Calculated properties

Task: estimate the HSE06 with spin–orbit coupling result for holes in LaAgZnAs<sub>2</sub> [P3m1, No. 156].
Answer: Seebeck coefficient at 900 K and a carrier concentration of 1e+18 cm⁻³ 285 uV/K, Seebeck coefficient at 900 K and a carrier concentration of 1e+19 cm⁻³ 357 uV/K, Seebeck coefficient at 900 K and a carrier concentration of 1e+20 cm⁻³ 204 uV/K and Seebeck coefficient at 900 K and a carrier concentration of 1e+21 cm⁻³ 99 uV/K

Q: What does r2SCAN meta-GGA give for MgZn2-type SmRu<sub>2</sub>?
A: The Sm 5d partial density of states at the Fermi level per eV per Sm atom is 0.35 and the Ru 4d partial density of states at the Fermi level per eV per Ru atom is 1.17.

Q: What does r2SCAN+rVV10 with HSE06 band edges give for MgI<sub>2</sub>(01-11) deposited on tetragonal BaTiO<sub>3</sub>(100)?
A: The valence band offset (MgI<sub>2</sub> relative to BaTiO<sub>3</sub>) is 2.02 eV and the conduction band offset (MgI<sub>2</sub> relative to BaTiO<sub>3</sub>) is 2.87 eV.

Q: What does r2SCAN meta-GGA give for HfAsP [P4/nmm, No. 129]?
A: The nearest-neighbour P–P distance is 2.56 angstrom, the minimum Hf–P interatomic distance is 2.73 angstrom and the minimum Hf–As interatomic distance is 2.75 angstrom.

Task: estimate the r2SCAN meta-GGA result for Ca<sub>2</sub>AgGa<sub>2</sub> [C2/m, No. 12].
Answer: CIELAB lightness L* 80, a* (CIELAB colour) 0.00, CIE 1976 b* coordinate 3 and chroma (C*<sub>ab</sub>) 3

Q: What does r2SCAN+U give for LaCrSbO6 [Cc]?
A: The lanthanum 5d occupation number per atom is 1.0, the VBM-referenced center of mass of the occupied La 5d partial DOS is -3.09 eV, the lanthanum 4f occupation number per atom is 0.2, the VBM-referenced center of mass of the occupied La 4f partial DOS is -2.04 eV, the chromium 3d occupation number per atom is 3.9 and the VBM-referenced center of mass of the occupied Cr 3d partial DOS is -2.81 eV.

Task: estimate the HSE06 hybrid DFT result for Ge–As–Te–S glass (24 at.% Ge, 5 at.% As, 35.5 at.% Te and 35.5 at.% S) (remark: a learned potential made the glass).
Answer: theoretical gap without tail states 1.840 eV

Task: estimate the r2SCAN meta-GGA result for Cu<sub>3</sub>InO<sub>3</sub> [R-3c, No. 167].
Answer: magnetic moment 0.0 μ_B/atom